* NaAg2ScCl6 in R-3, +2% uniaxial strain along [1-100]: HSE06 cell volume per atom 25 A^3/atom
* K4Ag3AuZr2S8 in C2: GGA-PBEsol (remark: doubtful) hole conductivity effective mass (directional harmonic mean) 0.772 m_0